Q: What does r2SCAN+U give for RhCoAgF₆ (P312)?
A: The convex hull distance ΔE_hull is 24 meV atom⁻¹ and the crystal density is 5.02 g/cc.

Q: What does r²SCAN give for CaPb2As2O6 (C2/m)?
A: The electric field gradient (EFG) Vzz at calcium nuclei is 2.79 ×10²¹ V/m², the electric field gradient asymmetry η at the calcium nucleus is 0.93, the unsigned quadrupole coupling constant (QCC) of Ca is 2.75 MHz, the highest-frequency Ca NQR line is 0.534 MHz, the electric field gradient (EFG) Vzz at lead nuclei is -15.7 ×10²¹ V/m² and the electric field gradient asymmetry η at the lead nucleus is 0.34.